Calculated properties

## SnTe2 (Pa-3)
HSE06 results
unit cell volume (12 atoms): 439.8 Å³
volume per atom: 36.65 Å³

## V3GaO8 (Cm)
HSE06 results
unit cell volume (Z = 2): 272.2 Å³

## NiAsSe (Pmn21)
r2SCAN+rVV10 results
unit cell volume (Z = 2): 101.5 Å³

## AuAgAs2O4 (Pm)
optB88-vdW results
unit cell volume (8 atoms): 116.8 Å³

## NbAl5 (P6322)
r2SCAN results
unit cell volume: 192.3 Å³
number of atoms in the cell: 12

## SnGe5Te6 (Pm)
PBEsol results
unit cell volume (12 atoms): 325.8 Å³

## KGd4O2N3 (R-3m)
r2SCAN results
unit cell volume (hexagonal axes, Z = 6): 953.4 Å³

## PbSi6C (P3m1)
PBEsol results
unit cell volume (8 atoms): 146.1 Å³
volume per atom: 18.26 Å³

## TaYSrBaO6 (I-4)
r2SCAN results
unit cell volume (Z = 2): 292.7 Å³
volume per atom: 14.63 Å³

## ordered MgSi0.5Ge0.5O3 (Cm)
LDA results
unit cell volume (20 atoms): 189.9 Å³
volume per atom: 9.497 Å³

## CaSr2BaS4 (P2/m)
PET-MAD-S 1.6+D3(BJ) (machine-learned potential) results
unit cell volume: 220.2 Å³
number of formula units Z: 1

## ordered YAl0.75Ga0.25O3 (P-1)
PBEsol results
unit cell volume: 206.8 Å³
number of atoms in the cell: 20

## Ga7La8SbO24 (P-1)
HSE06 results
unit cell volume: 494.4 Å³
number of atoms in the cell: 40

## Ti3Si5 (P-62m)
vdW-DF-C09 results
unit cell volume (8 atoms): 114.6 Å³

## NiPdSi2 (P4mm)
HSE06 results
unit cell volume (4 atoms): 50.90 Å³

## SnNCl (P3m1)
PBE+D3(BJ) results
unit cell volume (3 atoms): 55.59 Å³

## V5Si (Cmmm)
r2SCAN results
unit cell volume: 156.2 Å³
number of formula units Z: 2

## AlTaZrC (P63mc)
PET-MAD-S 1.6 (machine-learned potential) results
unit cell volume: 125.4 Å³
number of atoms in the cell: 8

## Ga3FeLa (P63/mmc)
PBE results
unit cell volume: 191.9 Å³
number of atoms in the cell: 10

## Zn4Au3AgZr4 (Imm2)
r2SCAN results
unit cell volume: 424.5 Å³
number of formula units Z: 2
volume per atom: 17.69 Å³

## ordered MoS0.25Se1.75 (Pm)
PBE+D3(BJ) results
unit cell volume: 232.6 Å³
number of atoms in the cell: 12

## Bi2Te3 (C2/m)
rVV10 results
unit cell volume: 715.2 Å³
number of atoms in the cell: 20

## SnZnN2 (R3m)
PET-OMAD-S (machine-learned potential) results
unit cell volume (hexagonal axes, Z = 3): 162.1 Å³

## PbPoO3 (R3m)
r2SCAN results
unit cell volume (hexagonal axes): 277.2 Å³
number of formula units Z: 3

## InHg3Cs2 (R-3m)
r2SCAN results
unit cell volume (hexagonal axes, 18 atoms): 639.7 Å³

## Mo4S4SeTe3 (Pm)
PBE+D3(BJ) results
unit cell volume: 246.7 Å³
number of formula units Z: 1
volume per atom: 20.56 Å³

## Mo2FeNiSr2Ba2O12 (Pmmm)
r2SCAN results
unit cell volume (20 atoms): 253.2 Å³
volume per atom: 12.66 Å³

## Ga2CuO4 (I41/amd)
r2SCAN+U results
unit cell volume: 285.9 Å³
number of formula units Z: 4

## WAlAuO6 (Pbcm)
r2SCAN results
unit cell volume: 459.7 Å³
number of atoms in the cell: 36
volume per atom: 12.77 Å³

## Tl2BrCl (P4/mmm)
MACE-MPA-0 (machine-learned potential) results
unit cell volume: 147.9 Å³
number of formula units Z: 1
volume per atom: 36.97 Å³

## SnCsH (Ama2)
PET-MAD-S 1.6 (machine-learned potential) results
unit cell volume: 413.2 Å³
number of atoms in the cell: 12

## Sn2CGe (Pm)
PBEsol results
unit cell volume (8 atoms): 153.9 Å³
volume per atom: 19.24 Å³